First-principles data

According to r2SCAN+U, CoMn₂O₄Zn (P4̄2m) has a magnetic moment of 0.00 μB per formula unit.
According to PBEsol+SOC, AlC₂Co₄Fe₂Ga (I4/mmm) (remark: another spin order may be lower) has a net magnetic moment per f.u. of 2.09 μ_B.